Simulation summary

* C$_6$H$_{12}$Br$_2$N$_4$NiO$_2$ [P2$_1$/c]: r2SCAN+rVV10 elastic stiffness C46 -0.2 GPa
* CaGe2F6 [C2/c]: r²SCAN elastic stiffness C46 2.6 GPa
* AgInF4 [P21/c]: r²SCAN elastic stiffness C44 38.1 GPa, elastic stiffness C55 12.5 GPa, elastic stiffness C66 28.2 GPa, elastic stiffness C15 9.9 GPa, elastic stiffness C25 7.9 GPa, elastic stiffness C35 16.6 GPa
* Ca$_3$GeN$_3$ [R$\bar{3}$]: r²SCAN elastic stiffness C15 -5.3 GPa
* Sr4PdO6 [R-3c]: r²SCAN elastic stiffness C11 166 GPa, elastic stiffness C12 68.7 GPa, elastic stiffness C13 62.8 GPa, elastic stiffness C33 216 GPa, elastic stiffness C44 58.8 GPa, elastic stiffness C14 5.8 GPa
* Ga$_2$Cu$_2$TeSe$_3$ [C2]: r²SCAN elastic stiffness C11 106 GPa, elastic stiffness C12 51.7 GPa, elastic stiffness C13 37.9 GPa, elastic stiffness C22 91.2 GPa, elastic stiffness C23 51.9 GPa, elastic stiffness C33 105 GPa
* Ga$_2$Au$_2$Sr [P4/nmm]: r²SCAN elastic stiffness C11 120 GPa, elastic stiffness C12 36.5 GPa, elastic stiffness C13 70.6 GPa, elastic stiffness C33 107 GPa, elastic stiffness C44 27.1 GPa, elastic stiffness C66 17.4 GPa
* HfSnSe3 [P21/m]: r2SCAN+rVV10 elastic stiffness C11 80.2 GPa, elastic stiffness C12 21.3 GPa, elastic stiffness C13 14.3 GPa, elastic stiffness C22 88.3 GPa, elastic stiffness C23 14.7 GPa, elastic stiffness C33 36.4 GPa
* WMnZnO$_6$ [P4$_2$nm]: r2SCAN+U elastic stiffness C11 274 GPa, elastic stiffness C12 188 GPa, elastic stiffness C13 145 GPa, elastic stiffness C33 412 GPa, elastic stiffness C44 94.3 GPa, elastic stiffness C66 187 GPa
* AgCuFeF6 [C2/c]: r2SCAN+U elastic stiffness C44 15.1 GPa, elastic stiffness C55 14.4 GPa, elastic stiffness C66 17.9 GPa, elastic stiffness C15 4.4 GPa, elastic stiffness C25 -8.9 GPa, elastic stiffness C35 -0.1 GPa
* C$_7$H$_5$CuN$_5$O$_3$ [P$\bar{1}$]: r2SCAN+rVV10 elastic stiffness C45 6.1 GPa, elastic stiffness C46 -8.4 GPa, elastic stiffness C56 -5.2 GPa
* AlBiS$_3$ [Ama2]: r2SCAN+rVV10 (remark: elastically unstable) elastic stiffness C44 -9.0 GPa, elastic stiffness C55 29.1 GPa, elastic stiffness C66 -7.1 GPa